Computed values

CdInF₃ (space group C2/m) was studied in HSE06, where its calculated layer band gap equals 2.92 eV.